First-principles data

C40 NbSi2 (P6222) / r2SCAN / thermal pressure slope ∂P_th/∂T along a at 300 K 3.8 MPa/K / thermal pressure slope ∂P_th/∂T along b at 300 K 3.8 MPa/K / c-axis thermal pressure coefficient at 300 K 4.5 MPa/K